Computed values

When Rb<sub>3</sub>Ce<sub>3</sub>ZrSe<sub>8</sub> [R-3m, no. 166] is calculated with r2SCAN+rVV10, the electric field gradient V<sub>zz</sub> at Rb is -4.81 ×10²¹ V/m², the Rb-site field-gradient asymmetry parameter is 0.14, the absolute value of the nuclear quadrupole coupling constant of rubidium is 15.5 MHz, the highest NQR transition frequency for Rb is 7.79 MHz, the electric field gradient V<sub>zz</sub> at Zr is 0.52 ×10²¹ V/m² and the Zr-site field-gradient asymmetry parameter is 0.00.
We ran r²SCAN on langasite-type BTGS and found that its electric field gradient V<sub>zz</sub> at Ba is -7.50 ×10²¹ V/m², its Ba-site field-gradient asymmetry parameter is 0.91, its absolute value of the nuclear quadrupole coupling constant of barium is 42.8 MHz, its highest NQR transition frequency for Ba is 24.1 MHz, its electric field gradient V<sub>zz</sub> at Ga is -6.87 ×10²¹ V/m² and its Ga-site field-gradient asymmetry parameter is 0.02.
When Y<sub>2</sub>ScRhAl<sub>3</sub>Ge<sub>2</sub> [Amm2, no. 38] is calculated with r²SCAN, the electric field gradient V<sub>zz</sub> at Y is 2.66 ×10²¹ V/m², the Y-site field-gradient asymmetry parameter is 0.55, the electric field gradient V<sub>zz</sub> at Sc is 1.28 ×10²¹ V/m², the Sc-site field-gradient asymmetry parameter is 0.81, the absolute value of the nuclear quadrupole coupling constant of scandium is 6.79 MHz and the highest NQR transition frequency for Sc is 1.35 MHz.
When Ca<sub>3</sub>YMg<sub>4</sub> [P4/mmm, no. 123] is calculated with r²SCAN, the electric field gradient V<sub>zz</sub> at Y is 3.17 ×10²¹ V/m² and the Y-site field-gradient asymmetry parameter is 0.00.
We ran r2SCAN+rVV10 on Ba<sub>2</sub>Ni<sub>2</sub>Zn [R-3m, no. 166] and found that its electric field gradient V<sub>zz</sub> at Ba is -3.58 ×10²¹ V/m², its Ba-site field-gradient asymmetry parameter is 0.00, its absolute value of the nuclear quadrupole coupling constant of barium is 20.4 MHz, its highest NQR transition frequency for Ba is 10.2 MHz, its electric field gradient V<sub>zz</sub> at Ni is 5.08 ×10²¹ V/m² and its Ni-site field-gradient asymmetry parameter is 0.00.
We ran r²SCAN on Ga3O3(PO4) [R3m] and found that its electric field gradient V<sub>zz</sub> at Ga is -5.85 ×10²¹ V/m², its Ga-site field-gradient asymmetry parameter is 0.23, its absolute value of the nuclear quadrupole coupling constant of gallium is 24.2 MHz, its highest NQR transition frequency for Ga is 12.2 MHz, its electric field gradient V<sub>zz</sub> at P is 2.24 ×10²¹ V/m² and its P-site field-gradient asymmetry parameter is 0.00.
When CsTlPb<sub>2</sub>Cl<sub>6</sub> [Amm2, no. 38] is calculated with r2SCAN+rVV10, the electric field gradient V<sub>zz</sub> at Pb is 3.99 ×10²¹ V/m² and the Pb-site field-gradient asymmetry parameter is 0.97.
When Nb4Mo3Rh [Pmmm] is calculated with r²SCAN, the electric field gradient V<sub>zz</sub> at Rh is 7.55 ×10²¹ V/m² and the Rh-site field-gradient asymmetry parameter is 0.42.
When LaRu<sub>2</sub>GeC [Cmcm, no. 63] is calculated with r²SCAN, the electric field gradient V<sub>zz</sub> at C is -2.98 ×10²¹ V/m² and the C-site field-gradient asymmetry parameter is 0.19.
We ran r2SCAN+rVV10 on NH4InI4 [I41/a] and found that its electric field gradient V<sub>zz</sub> at I is 57.3 ×10²¹ V/m², its I-site field-gradient asymmetry parameter is 0.15, its absolute value of the nuclear quadrupole coupling constant of iodine is 954 MHz and its highest NQR transition frequency for I is 285 MHz.
When Mn2CoSb [Imm2] is calculated with r²SCAN, the electric field gradient V<sub>zz</sub> at Co is 1.80 ×10²¹ V/m², the Co-site field-gradient asymmetry parameter is 0.16, the absolute value of the nuclear quadrupole coupling constant of cobalt is 18.3 MHz, the highest NQR transition frequency for Co is 3.91 MHz, the electric field gradient V<sub>zz</sub> at Sb is 10.4 ×10²¹ V/m² and the Sb-site field-gradient asymmetry parameter is 0.08.
We ran r²SCAN on RbNbO3 [P4mm] and found that its electric field gradient V<sub>zz</sub> at Rb is -0.74 ×10²¹ V/m², its Rb-site field-gradient asymmetry parameter is 0.00, its absolute value of the nuclear quadrupole coupling constant of rubidium is 2.37 MHz, its highest NQR transition frequency for Rb is 1.19 MHz, its electric field gradient V<sub>zz</sub> at Nb is 14.2 ×10²¹ V/m² and its Nb-site field-gradient asymmetry parameter is 0.00.
We ran r2SCAN+U on Fr<sub>2</sub>MoF<sub>5</sub> [P4/mmm, no. 123] and found that its electric field gradient V<sub>zz</sub> at Fr is 13.5 ×10²¹ V/m², its Fr-site field-gradient asymmetry parameter is 0.12, its electric field gradient V<sub>zz</sub> at Mo is 10.0 ×10²¹ V/m², its Mo-site field-gradient asymmetry parameter is 0.00, its absolute value of the nuclear quadrupole coupling constant of molybdenum is 5.34 MHz and its highest NQR transition frequency for Mo is 1.60 MHz.
We ran r²SCAN on Ni<sub>2</sub>Pd<sub>2</sub>Pt<sub>5</sub> [C2/m, no. 12] and found that its electric field gradient V<sub>zz</sub> at Ni is 3.49 ×10²¹ V/m², its Ni-site field-gradient asymmetry parameter is 0.20, its absolute value of the nuclear quadrupole coupling constant of nickel is 13.7 MHz, its highest NQR transition frequency for Ni is 6.88 MHz and its electric field gradient V<sub>zz</sub> at Pd is -1.09 ×10²¹ V/m².
We ran r2SCAN+rVV10 on Zn2PaBr8 [C2/m] and found that its electric field gradient V<sub>zz</sub> at Zn is -1.59 ×10²¹ V/m², its Zn-site field-gradient asymmetry parameter is 0.65, its absolute value of the nuclear quadrupole coupling constant of zinc is 4.69 MHz and its highest NQR transition frequency for Zn is 1.31 MHz.
We ran r2SCAN+rVV10 on SrAu2Sb2 [P4/nmm] and found that its electric field gradient V<sub>zz</sub> at Sr is 0.79 ×10²¹ V/m², its Sr-site field-gradient asymmetry parameter is 0.00, its absolute value of the nuclear quadrupole coupling constant of strontium is 5.84 MHz and its highest NQR transition frequency for Sr is 0.973 MHz.
We ran r2SCAN+rVV10 on BaThTe4 [C2/m] and found that its electric field gradient V<sub>zz</sub> at Ba is 2.79 ×10²¹ V/m², its Ba-site field-gradient asymmetry parameter is 0.62, its absolute value of the nuclear quadrupole coupling constant of barium is 15.9 MHz, its highest NQR transition frequency for Ba is 8.46 MHz, its electric field gradient V<sub>zz</sub> at Th is 9.98 ×10²¹ V/m² and its Th-site field-gradient asymmetry parameter is 0.97.
We ran r2SCAN+rVV10 on Rb<sub>3</sub>USn<sub>2</sub>S<sub>6</sub> [C2/m, no. 12] and found that its electric field gradient V<sub>zz</sub> at Sn is -0.65 ×10²¹ V/m² and its Sn-site field-gradient asymmetry parameter is 0.71.
We ran r²SCAN on FrBiF<sub>6</sub> [R-3, no. 148] and found that its electric field gradient V<sub>zz</sub> at Fr is 11.1 ×10²¹ V/m², its Fr-site field-gradient asymmetry parameter is 0.00, its electric field gradient V<sub>zz</sub> at Bi is -4.45 ×10²¹ V/m², its Bi-site field-gradient asymmetry parameter is 0.00, its absolute value of the nuclear quadrupole coupling constant of bismuth is 45.4 MHz and its highest NQR transition frequency for Bi is 7.57 MHz.